1. Cs2Ce2TeS3 (P3m1): r2SCAN+rVV10 shifted to the HSE06 gap refractive index in the long-wavelength limit 2.11, high-frequency dielectric constant 4.44, refractive index at 589 nm 2.19, double refraction at long wavelengths 0.070, 589 nm birefringence 0.094, E_onset (direct absorption, α = 1/μm) 2.67 eV